{"compound": "orthorhombic La2CoO4", "space_group": "Cmce", "method": "r²SCAN+U", "average volume of lanthanum atoms by Bader partitioning [Å^3]": 18.3, "average volume of cobalt atoms by Bader partitioning [Å^3]": 8.5, "average volume of oxygen atoms by Bader partitioning [Å^3]": 13.1}
{"compound": "BiMnVO5", "space_group": "P-1", "system": "Bi and Mn on each other's sites, charge: 0", "method": "r²SCAN+U", "formation energy of a close antisite pair [eV]": 1.01}
{"compound": "Mn3SiC", "space_group": "Cmcm", "method": "r2SCAN", "bulk modulus [GPa]": 187}
{"compound": "K3PmSm2O6", "space_group": "C2/m", "method": "r2SCAN", "effective mass of holes in the b direction [m_e]": 1.9, "a-axis hole effective mass [m_e]": 1.9, "effective mass of holes along c* [m_e]": 7.2}